First-principles data

Calculations on GaAl₃Pd₂Pt₂Zr₄ (Imm2, #44) with PET-OMAD-S (machine-learned potential) yield a unit cell volume (24 atoms) of 403.3 Å³.
With GGA-PBEsol, we obtain for LiGeBiS₃ (P3m1, #156) a unit cell volume (6 atoms) of 122.6 Å³.
Calculations on Al₈Ga₄AuPtLa₂ (I4/mmm, #139) with PET-OMat-S (machine-learned potential) yield a volume of the conventional unit cell of 625.8 Å³ and a number of atoms in the cell of 32.
With PET-OMAD-S (machine-learned potential), we obtain for CdHg2S2Se (R3m) a unit cell volume (hexagonal axes) of 472.0 Å³, a number of formula units Z of 3 and a volume per atom of 26.22 Å³.
Calculations on CoNi3Si8 (Pmmm) with SevenNet-0 (machine-learned potential) yield a unit cell volume of 159.0 Å³ and a number of formula units Z of 1.
With GGA-PBE, we obtain for ScSi3 (Pm-3m) a unit cell volume (4 atoms) of 62.52 Å³ and a volume per atom of 15.63 Å³.
With GGA-PBEsol, we obtain for Hg₂SeTe (R3m, #160) a unit-cell volume (hexagonal axes, 12 atoms) of 381.5 Å³.
With r2SCAN+U, we obtain for Fe₂MnNi₃O₈ (R3̄m, #166) a unit cell volume (hexagonal axes, Z = 3) of 427.6 Å³.
Calculations on Zn₆CdZr₂ (P6/mmm, #191) with r²SCAN yield a unit cell volume of 153.3 Å³ and a number of atoms in the cell of 9.
Calculations on PtPbO₄ (I4₁md, #109) with SevenNet-l3i5 (machine-learned potential) yield a unit-cell volume (24 atoms) of 315.0 Å³ and a volume per atom of 13.12 Å³.
Calculations on Ag₃Nb (Fm3̄m, #225) with MACE-MPA-0 (machine-learned potential) yield a unit cell volume of 292.1 Å³ and a number of formula units Z of 4.
Calculations on B4C (Cm) with HSEsol yield a volume of the unit cell of 212.7 Å³ and a number of atoms in the cell of 30.
Calculations on H-phase AlTi₂N with MACE-MPA-0 (machine-learned potential) yield a conventional cell volume of 105.5 Å³ and a number of formula units Z of 2.
Calculations on LaRhAsF (P4/nmm) with r2SCAN+SOC yield a cell volume of 142.2 Å³ and a number of formula units Z of 2.
Calculations on Bi₃Be₄Na (R3̄m, #166) with r²SCAN yield a volume of the unit cell (hexagonal axes, Z = 3) of 524.8 Å³.
With PET-OMat-S (machine-learned potential), we obtain for NbTi₂C₂N (I4mm, #107) a unit cell volume (Z = 2) of 125.9 Å³.
Calculations on Ra2UPuO6 (Fm-3m) with r2SCAN+U yield a unit cell volume of 718.8 Å³ and a number of formula units Z of 4.
With r²SCAN, we obtain for Mn₂Mg₃Na₅Se₁₀ (C2/m, #12) a cell volume of 870.8 Å³, a number of formula units Z of 2 and a volume per atom of 21.77 Å³.
With r²SCAN, we obtain for Al₃Au₃Y (P2₁/m, #11) a volume of the conventional unit cell of 261.9 Å³, a number of atoms in the cell of 14 and a volume per atom of 18.71 Å³.
Calculations on orthorhombic MgSiN₂ (Pna2₁, #33) with GGA-PBEsol yield a unit cell volume (Z = 4) of 170.7 Å³.
Calculations on LaCa₃Li₃N₄ (Pm, #6) with r²SCAN yield a volume of the unit cell (Z = 1) of 175.1 Å³ and a volume per atom of 15.92 Å³.
Calculations on Mg3Ga (Pm-3m) with GGA-PBEsol yield a volume of the conventional unit cell (4 atoms) of 80.18 Å³.
With vdW-DF2, we obtain for ZnCdLi₂F₆ (R3, #146) a cell volume (hexagonal axes, 30 atoms) of 351.7 Å³ and a volume per atom of 11.72 Å³.
Calculations on K₂SCl₆ (Fm3̄m, #225) with r²SCAN yield a cell volume V of 921.6 Å³, a number of atoms in the cell of 36 and a volume per atom of 25.60 Å³.